BaZrV<sub>2</sub>O<sub>8</sub> [P-3m1] / PBEsol / formation energy -2.92 eV per atom
magnesium orthovanadate (Mg<sub>3</sub>V<sub>2</sub>O<sub>8</sub>) [R-3m], (0001) surface, 9.1 Å slab / LDA+U / surface ionization energy 7.25 eV
In<sub>4</sub>PN<sub>2</sub>Sb [P-4m2] / r2SCAN-L / calculated band gap 0.00 eV
monoclinic RbKSb2S4 [C2, monoclinic] / PBEsol / electron effective mass 0.50 electron masses